CsTlSnCl$_4$ (I4mm) was studied in r2SCAN+rVV10 shifted to the HSE06 gap, where its refractive index at long wavelengths equals 2.03, its electronic permittivity equals 4.11, its refractive index at 589 nm equals 2.33, its birefringence at long wavelengths equals 0.097, its birefringence at 589 nm equals 0.411 and its onset of direct absorption at 1 per μm equals 2.22 eV. Within r2SCAN+rVV10 shifted to the HSE06 gap, C11H9F3N4O2 (P-1) is found to have a refractive index at long wavelengths of 1.85, an electronic permittivity of 3.41, a refractive index at 589 nm of 2.05, a birefringence at long wavelengths of 0.614, a birefringence at 589 nm of 1.004 and an onset of direct absorption at 1 per μm of 2.51 eV. LiNiPaS$_3$ (P2$_1$/m) was studied in r2SCAN shifted to the HSE06 gap, where its refractive index at long wavelengths equals 3.82, its electronic permittivity equals 14.6, its refractive index at 589 nm equals 2.97, its birefringence at long wavelengths equals 0.830, its birefringence at 589 nm equals 0.513 and its onset of direct absorption at 1 per μm equals 0.77 eV. Within r2SCAN shifted to the HSE06 gap, Sn2P5O15 (Pc) is found to have a refractive index at long wavelengths of 1.73, an electronic permittivity of 2.99, a refractive index at 589 nm of 1.72, a birefringence at long wavelengths of 0.006, a birefringence at 589 nm of 0.103 and an onset of direct absorption at 1 per μm of 1.78 eV.